We ran DD-r²SCANH on ordered Mg0.5Cd0.25Zn0.25Se in R3m, rhombohedral and found that its calculated energy band gap is 2.93 eV.